Calculated properties

Within DFT (r2SCAN), AgCu₃O₂ [R-3m, No. 166] is found to have a cell volume (hexagonal axes, Z = 3) of 254.1 Å³ and a volume per atom of 14.12 Å³.
Within DFT (LDA), SiGe [P-6m2, No. 187] is found to have a cell volume of 82.35 Å³ and a number of atoms in the cell of 4.
Sn₂ZnBeAs₄ [I-42m, No. 121] was studied in DFT (PBEsol), where its cell volume (16 atoms) equals 375.7 Å³.
Within PET-OMat-S+D3(BJ) (machine-learned potential), marcasite FeS2 [Pnnm] is found to have a cell volume of 79.02 Å³ and a number of atoms in the cell of 6.
Within DFT (PBE), GeSiO₄ [C2, No. 5] is found to have a cell volume of 402.2 Å³, a number of formula units Z of 4 and a volume per atom of 16.76 Å³.
Within DFT (PBEsol), Sc2VAsO8 [I-4m2] is found to have a cell volume of 278.4 Å³ and a number of atoms in the cell of 24.
Al₂CoRu [P4/mmm, No. 123] was studied in SevenNet-l3i5 (machine-learned potential), where its cell volume equals 50.77 Å³ and its number of atoms in the cell equals 4.
Tl2Te [P-3m1] was studied in DFT (r2SCAN), where its cell volume (Z = 1) equals 109.1 Å³ and its volume per atom equals 36.37 Å³.
Within PET-OMAD-S (machine-learned potential), rutile tantalum(IV) oxide [P4₂/mnm, No. 136] is found to have a cell volume (Z = 2) of 69.87 Å³ and a volume per atom of 11.64 Å³.
Within DFT (r2SCAN), NiMo₂ [I4/mmm, No. 139] is found to have a cell volume (Z = 2) of 83.16 Å³.
SnGe [F-43m] was studied in DFT (r2SCAN), where its cell volume equals 230.3 Å³ and its number of formula units Z equals 4.
AcFeCoB2 [I-4m2] was studied in DFT (r2SCAN), where its cell volume equals 142.9 Å³ and its number of atoms in the cell equals 10.
CeNaP₂O₇ [Pnma, No. 62] was studied in r²SCAN+U, where its cell volume (44 atoms) equals 579.0 Å³ and its volume per atom equals 13.16 Å³.
Within DFT (LDA), AlZnTi₂ [I4/mmm, No. 139] is found to have a cell volume of 117.8 Å³ and a number of formula units Z of 2.
Within PET-MAD-S 1.6 (machine-learned potential), CuAu-ordered InGaP₂ is found to have a cell volume (4 atoms) of 91.47 Å³ and a volume per atom of 22.87 Å³.
Within DFT (r2SCAN), Pt₄La₄SbP₃ [Imm2, No. 44] is found to have a cell volume (24 atoms) of 537.3 Å³.
nickel disilicide (NiSi₂) [Cmce, No. 64] was studied in DFT (r2SCAN), where its cell volume equals 303.1 Å³, its number of atoms in the cell equals 24 and its volume per atom equals 12.63 Å³.
InIrHfMg [F-43m, No. 216] was studied in PET-OMAD-S (machine-learned potential), where its cell volume equals 280.2 Å³ and its number of formula units Z equals 4.
KInH2F4 [I422] was studied in vdW-DF2, where its cell volume (Z = 2) equals 242.5 Å³.
holmium orthoferrite (HoFeO₃) was studied in r²SCANh, where its cell volume equals 220.4 Å³, its number of atoms in the cell equals 20 and its volume per atom equals 11.02 Å³.
Within DFT (r2SCAN), C15 Ru₂La is found to have a cell volume of 452.2 Å³, a number of formula units Z of 8 and a volume per atom of 18.84 Å³.
Within DFT (r2SCAN), NiRu2 [Immm] is found to have a cell volume (6 atoms) of 75.65 Å³.
Within DFT (r2SCAN), Zn₃Pd₂Ba₄ [C2/m, No. 12] is found to have a cell volume (18 atoms) of 546.3 Å³.
Within Stillinger-Weber (force field), HgCdTe₂ [P-4m2, No. 115] is found to have a cell volume of 135.4 Å³ and a number of formula units Z of 1.